hexagonal CaLaNi8C2 (calcium lanthanum nickel carbide) (P6/mmm, #191) by DFT (r2SCAN) -> ρ × λ (worst axis) 24.2 ×10⁻¹⁶ Ω m²